DFT results

formula & space group & theory & result \\
\hline
Pt7CuGe2 & I4/mmm & DFT (r2SCAN) & principal EFG component Vzz at the Cu site 1.31 ×10²¹ V/m²; ηQ(Cu) 0.00; abs(CQ) for Cu 6.97 MHz; highest zero-field quadrupole resonance frequency of the Cu nuclei 3.49 MHz; ηQ(Ge) 0.00 \\
C4H12Cl9NW3 & P-3m1 & r²SCAN+rVV10 & principal EFG component Vzz at the N site 0.042 ×10²¹ V/m²; ηQ(N) 0.00; abs(CQ) for N 0.021 MHz; highest zero-field quadrupole resonance frequency of the N nuclei 0.016 MHz; principal EFG component Vzz at the W site -8.82 ×10²¹ V/m²; ηQ(W) 0.11 \\
Ti2V2Ga intermetallic & C2/m & DFT (r2SCAN) & principal EFG component Vzz at the Ti site 1.79 ×10²¹ V/m²; ηQ(Ti) 0.22; abs(CQ) for Ti 10.7 MHz; highest zero-field quadrupole resonance frequency of the Ti nuclei 2.28 MHz; principal EFG component Vzz at the V site 2.68 ×10²¹ V/m²; ηQ(V) 0.14 \\
Mn3Fe intermetallic & P4/mmm & DFT (r2SCAN) & principal EFG component Vzz at the Fe site -7.11 ×10²¹ V/m²; ηQ(Fe) 0.00 \\
Al3 Co1 Cu1 Hf3 Ir1 & P-6 & DFT (r2SCAN) & principal EFG component Vzz at the Al site 1.65 ×10²¹ V/m²; ηQ(Al) 0.85; abs(CQ) for Al 5.83 MHz; highest zero-field quadrupole resonance frequency of the Al nuclei 1.58 MHz \\
sodium bismuth scandium selenide Na3Bi2ScSe6 & C2/m & r²SCAN+rVV10 & principal EFG component Vzz at the Bi site -0.98 ×10²¹ V/m²; ηQ(Bi) 0.64; abs(CQ) for Bi 9.97 MHz; highest zero-field quadrupole resonance frequency of the Bi nuclei 1.61 MHz; principal EFG component Vzz at the Sc site 0.065 ×10²¹ V/m²; ηQ(Sc) 0.72 \\
Cu5Au5Zn2 intermetallic & C2/m & DFT (r2SCAN) & principal EFG component Vzz at the Zn site 1.12 ×10²¹ V/m²; ηQ(Zn) 0.22; abs(CQ) for Zn 3.31 MHz; highest zero-field quadrupole resonance frequency of the Zn nuclei 0.982 MHz \\
MgHfPd intermetallic & P4/nmm & DFT (r2SCAN) & principal EFG component Vzz at the Mg site 0.43 ×10²¹ V/m²; ηQ(Mg) 0.00; abs(CQ) for Mg 2.09 MHz; highest zero-field quadrupole resonance frequency of the Mg nuclei 0.627 MHz; principal EFG component Vzz at the Hf site 11.5 ×10²¹ V/m²; ηQ(Hf) 0.00 \\
ordered Sr0.5Ca1.5Pt & Pmc21 & DFT (r2SCAN) & principal EFG component Vzz at the Sr site 2.40 ×10²¹ V/m²; ηQ(Sr) 0.06; abs(CQ) for Sr 17.7 MHz; highest zero-field quadrupole resonance frequency of the Sr nuclei 2.94 MHz \\
Ta3TeBr4Cl3 & P3m1 & r²SCAN+rVV10 & principal EFG component Vzz at the Cl site -5.98 ×10²¹ V/m²; ηQ(Cl) 0.29; abs(CQ) for Cl 11.8 MHz; highest zero-field quadrupole resonance frequency of the Cl nuclei 5.99 MHz \\
Y3Mg3AgZn2 intermetallic & P-62m & DFT (r2SCAN) & principal EFG component Vzz at the Ag site 2.21 ×10²¹ V/m²; ηQ(Ag) 0.00; principal EFG component Vzz at the Zn site 1.32 ×10²¹ V/m²; ηQ(Zn) 0.00; abs(CQ) for Zn 3.89 MHz; highest zero-field quadrupole resonance frequency of the Zn nuclei 1.17 MHz \\
ordered In2.5Ga0.5Sn & Pbam & DFT (r2SCAN) & principal EFG component Vzz at the Ga site -2.19 ×10²¹ V/m²; ηQ(Ga) 0.57; abs(CQ) for Ga 9.04 MHz; highest zero-field quadrupole resonance frequency of the Ga nuclei 4.76 MHz; principal EFG component Vzz at the Sn site -3.03 ×10²¹ V/m²; ηQ(Sn) 0.08 \\